Computed values

We ran r2SCAN on Ba3BiTe2O9 [P-3m1, No. 164] and found that its absorption cross section per unit volume of a small sphere in water from 400 to 700 nm is 8.6 μm²/μm³ and its absorption cross section per unit volume of a small sphere in water from 700 to 1350 nm is 6.8 μm²/μm³.
We ran r2SCAN on Zr6AgC4 [Cmcm] and found that its absorption cross section per unit volume of a small sphere in water from 400 to 700 nm is 15 μm²/μm³ and its absorption cross section per unit volume of a small sphere in water from 700 to 1350 nm is 7.5 μm²/μm³.
We ran r2SCAN+rVV10 on CuTeSe4 [P2/c, No. 13] and found that its absorption cross section per unit volume of a small sphere in water from 400 to 700 nm is 17 μm²/μm³ and its absorption cross section per unit volume of a small sphere in water from 700 to 1350 nm is 6.6 μm²/μm³.
When EuAuGe [Imm2] is calculated with r2SCAN, the absorption cross section per unit volume of a small sphere in water from 400 to 700 nm is 13 μm²/μm³ and the absorption cross section per unit volume of a small sphere in water from 700 to 1350 nm is 6.0 μm²/μm³.
We ran r2SCAN on Pd9AgAl2 [P4/mmm] and found that its absorption cross section per unit volume of a small sphere in water from 400 to 700 nm is 18 μm²/μm³ and its absorption cross section per unit volume of a small sphere in water from 700 to 1350 nm is 4.5 μm²/μm³.
We ran r2SCAN on Rh6Ir2Pt [C2/m] and found that its absorption cross section per unit volume of a small sphere in water from 400 to 700 nm is 6.6 μm²/μm³ and its absorption cross section per unit volume of a small sphere in water from 700 to 1350 nm is 1.5 μm²/μm³.
We ran r2SCAN on AuZn6Ga2 [Immm, No. 71] and found that its absorption cross section per unit volume of a small sphere in water from 400 to 700 nm is 12 μm²/μm³ and its absorption cross section per unit volume of a small sphere in water from 700 to 1350 nm is 2.0 μm²/μm³.
We ran r2SCAN on La6CO2N3 [C2/m] and found that its absorption cross section per unit volume of a small sphere in water from 400 to 700 nm is 11 μm²/μm³ and its absorption cross section per unit volume of a small sphere in water from 700 to 1350 nm is 15 μm²/μm³.
We ran r2SCAN on Ir2NbGa [P4/mmm] and found that its absorption cross section per unit volume of a small sphere in water from 400 to 700 nm is 9.5 μm²/μm³ and its absorption cross section per unit volume of a small sphere in water from 700 to 1350 nm is 7.4 μm²/μm³.
We ran r2SCAN on Ti2Rh3In2 [R-3m] and found that its absorption cross section per unit volume of a small sphere in water from 400 to 700 nm is 9.0 μm²/μm³ and its absorption cross section per unit volume of a small sphere in water from 700 to 1350 nm is 4.6 μm²/μm³.
When Mg3Pd3AgZn2 [P-62m, No. 189] is calculated with r2SCAN, the absorption cross section per unit volume of a small sphere in water from 400 to 700 nm is 22 μm²/μm³ and the absorption cross section per unit volume of a small sphere in water from 700 to 1350 nm is 4.4 μm²/μm³.
When NiPtZn2 [P4/mmm, No. 123] is calculated with r2SCAN, the absorption cross section per unit volume of a small sphere in water from 400 to 700 nm is 19 μm²/μm³ and the absorption cross section per unit volume of a small sphere in water from 700 to 1350 nm is 5.2 μm²/μm³.